orthorhombic tantalum hydride (Ta₂H₃) in Fdd2, orthorhombic, (211) slab | r2SCAN | γ_surf 0.96 J m⁻²
monoclinic Ba₂Zn(PO₄)₂ in C2/m, monoclinic, (001) slab | r2SCAN | γ_surf 0.38 J m⁻²
Ca3YZn4 in P4/mmm, (104) surface | r2SCAN | γ_surf 0.83 J m⁻²
rhombohedral Sc₃Rh₄Zn intermetallic in R3̄m, rhombohedral, (011̄8) slab | r2SCAN | γ_surf 1.85 J m⁻²